DFT results

Formula & Symmetry & Method & Long-wave birefringence by independent particles & Long-wave refractive index by independent particles \\
\hline
lanthanum titanium vanadium oxide (La$_{2}$TiVO$_{6}$) & No. 14 & r2SCAN+U with independent particles and r2SCAN+U's gap, at long wavelengths & 0.026 & 2.72 \\
Ca2TaMoO6 & P21/c & r2SCAN with independent particles and HSE06's gap, at long wavelengths & 0.026 & 2.26 \\